Simulation summary

## IrIn₂ intermetallic (Fm3̄m)
LDA results
unit cell volume: 247.5 Å³
number of atoms in the cell: 12